Simulation summary

[r2SCAN with HSE06 band edges] rhombohedral YOF in R3̄m, Mo in an interstitial position (remark: further charges may be stable): transition level above valence band (+6/+5) = 0.81 eV, transition level below conduction band (+6/+5) = 5.83 eV, transition level above valence band (+5/+4) = 0.90 eV, transition level below conduction band (+5/+4) = 5.74 eV, transition level above valence band (+4/+3) = 1.90 eV, transition level below conduction band (+4/+3) = 4.74 eV
[r²SCAN] La₃O₄Br in Cmcm, calculated at 300 K: lattice thermal conductivity (a) = 4.4 W/(m K), lattice thermal conductivity (b) = 2.0 W/(m K), lattice thermal conductivity (c) = 3.7 W/(m K)